Computed values

Sc4GeC2As [P-6m2] was studied in r²SCAN, where its intensity reflection coefficient at 450 nm equals 48 %, its intensity reflection coefficient at 550 nm equals 57 %, its intensity reflection coefficient at 633 nm equals 53 % and its intensity reflection coefficient at 650 nm equals 53 %.
Within r²SCAN, tetragonal Ru4AlSi3 [I4/mmm, tetragonal] is found to have an intensity reflection coefficient at 450 nm of 40 %, an intensity reflection coefficient at 550 nm of 37 %, an intensity reflection coefficient at 633 nm of 32 % and an intensity reflection coefficient at 650 nm of 30 %.
trigonal IrAuSn2 [P-3m1, trigonal] was studied in r²SCAN, where its intensity reflection coefficient at 450 nm equals 54 %, its intensity reflection coefficient at 550 nm equals 56 %, its intensity reflection coefficient at 633 nm equals 57 % and its intensity reflection coefficient at 650 nm equals 57 %.
orthorhombic SrNiGe2 [Cmcm, orthorhombic] was studied in r²SCAN, where its intensity reflection coefficient at 450 nm equals 37 %, its intensity reflection coefficient at 550 nm equals 38 %, its intensity reflection coefficient at 633 nm equals 47 % and its intensity reflection coefficient at 650 nm equals 48 %.
Within r²SCAN, cubic MoCr3 [Fm-3m, cubic] is found to have an intensity reflection coefficient at 450 nm of 61 %, an intensity reflection coefficient at 550 nm of 61 %, an intensity reflection coefficient at 633 nm of 59 % and an intensity reflection coefficient at 650 nm of 58 %.
Within r2SCAN+rVV10, monoclinic BaPdZrSe3 [P2_1/m, monoclinic] is found to have an intensity reflection coefficient at 450 nm of 32 %, an intensity reflection coefficient at 550 nm of 34 %, an intensity reflection coefficient at 633 nm of 34 % and an intensity reflection coefficient at 650 nm of 34 %.
Within r²SCAN, Sr3Pd4Sn2 [C2/m] is found to have an intensity reflection coefficient at 450 nm of 42 %, an intensity reflection coefficient at 550 nm of 53 %, an intensity reflection coefficient at 633 nm of 59 % and an intensity reflection coefficient at 650 nm of 61 %.
monoclinic Ca3Y2ScSe6 [C2/m, monoclinic] was studied in r²SCAN, where its intensity reflection coefficient at 450 nm equals 10 %, its intensity reflection coefficient at 550 nm equals 6 %, its intensity reflection coefficient at 633 nm equals 16 % and its intensity reflection coefficient at 650 nm equals 21 %.
Within r²SCAN, tetragonal Ca2Au3Ga4Ge [P-4m2, tetragonal] is found to have an intensity reflection coefficient at 450 nm of 52 %, an intensity reflection coefficient at 550 nm of 60 %, an intensity reflection coefficient at 633 nm of 64 % and an intensity reflection coefficient at 650 nm of 64 %.
monoclinic Sr3Ir2Ga4 [C2/m, monoclinic] was studied in r²SCAN, where its intensity reflection coefficient at 450 nm equals 47 %, its intensity reflection coefficient at 550 nm equals 52 %, its intensity reflection coefficient at 633 nm equals 52 % and its intensity reflection coefficient at 650 nm equals 51 %.
Within r²SCAN, Sr2MgIr4Sb3 [P-4m2] is found to have an intensity reflection coefficient at 450 nm of 44 %, an intensity reflection coefficient at 550 nm of 55 %, an intensity reflection coefficient at 633 nm of 50 % and an intensity reflection coefficient at 650 nm of 51 %.
Ca7Tl3N2 [Cmmm] was studied in r²SCAN, where its intensity reflection coefficient at 450 nm equals 39 %, its intensity reflection coefficient at 550 nm equals 41 %, its intensity reflection coefficient at 633 nm equals 38 % and its intensity reflection coefficient at 650 nm equals 38 %.